First-principles data

HSE06 predicts that MnICl [P21/c] has a calculated 1L band gap of 3.75 eV.
HSE06 gives Y2SiAt2 [R-3m] a calculated 1L band gap of 0.51 eV.
HSE06 predicts that CaZn2Cl6 [C2/m] has a calculated 1L band gap of 5.75 eV.
HSE06 predicts that Nb3Br7Cl [P3m1] has a calculated 1L band gap of 1.20 eV.
HSE06 predicts that Mg2VCl6 [C2/m] has a calculated 1L band gap of 4.63 eV.
HSE06 predicts that LaPtCl [R-3m] has a calculated 1L band gap of 1.49 eV.
HSE06 gives ZrAs2Te [Pm] a calculated 1L band gap of 0.47 eV.